Mg2ScS3 [P-3m1] | DFT-r2SCAN | Drude plasma energy ħΩ_p 3.16 eV | root mean square (RMS) electron velocity on the Fermi surface 5.05 ×10⁵ m/s | ρ_0 × λ 25.2 ×10⁻¹⁶ Ω m² | smallest principal plasma frequency 1.16 eV | largest intraband plasma frequency 3.79 eV | ρ × λ (best axis) 17.5 ×10⁻¹⁶ Ω m²
Ba4In2Te2Se5 [P4/mbm] | DFT-r2SCAN | bulk modulus K 31 GPa
GeC₃ [Imm2] | DFT-PBEsol (remark: doubtful: the gap is so narrow that the bands may be crossed or inverted) | computed electronic band gap 0.12 eV
SnBiSe [P3m1] | rVV10 | bulk modulus K 34 GPa
NbNi₆Al [P4/mmm] | DFT-r2SCAN | electron–phonon mass-enhancement parameter λ 0.07 | percentage of the electron-phonon coupling constant λ from the three lowest branches 26 % | superconducting T_c 0.00 K | anisotropic T_c 0.00 K | γ (with electron-phonon mass enhancement) 3.0 mJ/(K² mol of formula units) | N(E_F) for both spins 0.15 per eV per atom
KBiGeO₄ [P2₁/m] | r²SCAN shifted to the HSE06 gap | principal refractive index at 589 nm (axis inclined 11° to c) 1.85 | index of refraction along b at a wavelength of 589 nm 1.88 | 589 nm refractive index along an indicatrix axis inclined at 34° to a 1.92
calcium disulfide (CaS₂) [I4/mcm] | DFT-r2SCAN | C11 106 GPa | C12 68.8 GPa | C13 22.2 GPa | C33 110 GPa | C44 32.0 GPa | C66 78.5 GPa
Zr₄BN₃ [Pm-3m] | DFT-r2SCAN | Poisson's ratio (Voigt–Reuss–Hill average) 0.224 | longitudinal sound speed in the polycrystalline material 8.076 km/s | transverse wave speed c_T in a polycrystalline solid 4.819 km/s | θ_D^el 681.9 K
Y2SnBi [Cmcm] | r²SCAN+rVV10 | colour parameter L* 72 | CIELAB a* 0.00 | colour coordinate b* -2 | CIELAB chroma 2
Ni₂PtSe₄ [Fd-3m] | DFT-r2SCAN | ΔH_f -0.32 eV/atom
WMo₂VTe₈ [Pmm2], P_Te defect (site 3 of 4), 1 in 16 | rVV10 | lattice constant a 3.589 Å | b-axis lattice constant 13.98 Å | lattice constant c 6.233 Å | average nearest-neighbor distance at the 3-coordinate dopant site 2.389 Å | ΔV_atom/V_atom -1.755 %
Sr₂As₂O₂TeSe₂ [C2/m] | DFT-r2SCAN | average distance from Te to its 2 nearest neighbors 2.966 Å | average distance from Se to its 2 nearest neighbors 2.722 Å
amorphous As31Ge28Se25Te16 | r²SCAN+rVV10 (remark: a learned potential made the glass) | average Born effective charge of As 0.14 e | average Born effective charge of Ge 1.95 e | average Born effective charge of Se -1.64 e | average Born effective charge of Te -1.11 e
Fe₃ScO₆ [P2₁] | r²SCAN+U | ΔH_f -2.21 eV/atom
Zr3Mo2Co2Si2 [Pnma] | DFT-r2SCAN (remark: the magnetic order is undecided) | magnetic moment 0.00 μB per atom
KHgPS4 [P21/m] | r²SCAN+rVV10 | potassium 3p occupation number per atom 6.0 | occupied K 3p band center relative to the valence band maximum -13.23 eV | mercury 5d occupation number per atom 9.9 | occupied Hg 5d band center relative to the valence band maximum -6.27 eV | phosphorus 3p occupation number per atom 2.8 | sulfur 3p occupation number per atom 4.7
Sc₂AsSe [P6₃/mmc] | DFT-r2SCAN | colour parameter L* 62 | CIELAB a* -1 | colour coordinate b* 0.00 | CIELAB chroma 1
In₂ZnHfN₄ [Pm] | DFT (LDA) | computed E_g (direct) 0.600 eV
Na₅BrCl₄ [R-3m] | DFT-r2SCAN | in-plane (ab) electron effective mass 0.40 m0 | electron effective mass along c 0.39 m0
Pb₂Bi₂Te₃Se₂ [P-3m1] | HSE06+D3 | computed smallest direct band-gap energy E_g,dir 0.58 eV | density 8.35 g/cm³ | signed distance to the hull of all other phases (positive above) 5 meV per atom
D1a MoNi₄, -3% biaxial strain in the (001) plane | DFT-r2SCAN | lowest optical-branch frequency at the BZ center (negative for an imaginary mode) 210.1 cm-1
AgMo3O4(PO4)3 [P-1] | r²SCAN+U shifted to the HSE06 gap | computed optical absorption onset relative to E_g 0.09 eV | direct absorption onset at α = 10 μm⁻¹ 3.84 eV | optical absorption coefficient for vertical transitions at a wavelength of 589 nm 0.00 per μm | ideal PCE at 0.5 μm absorber thickness (direct transitions only) 13.2 %
ZrTiSe2S2 [Cm], 1 + 1 superlattice | AM05 | D(E) averaged from about 0.4 eV below to about 0.4 eV above E_F 0.217 states/eV per atom
Ti₂ZnN [P6₃/mmc] | DFT-r2SCAN (remark: without LO-TO splitting) | highest Γ-point phonon frequency 612 cm-1